{"formula": "tetragonal YLF", "xc": "HSEsol", "characteristic Debye temperature Θ [K]": 434}
{"formula": "CsCl-type CdTm", "xc": "B3LYP", "characteristic Debye temperature Θ [K]": 205}
{"formula": "tetragonal calcium tungstate", "lab value": "Debye temperature 349.1 K (tetragonal, 293 K, from elastic constants, Hill average of measured adiabatic single-crystal elastic constants)", "xc": "DFT-HSE06", "characteristic Debye temperature Θ [K]": 342}